Calculations on PbCd$_2$Te$_3$ (P3m1) with PBE+D3 yield a conventional cell volume (6 atoms) of 229.6 Å³. Calculations on Rb$_2$Nb$_{40}$Sb$_{11}$Te$_4$I$_2$ (Imm2) with r2SCAN+rVV10 yield a unit-cell volume (118 atoms) of 2537 Å³.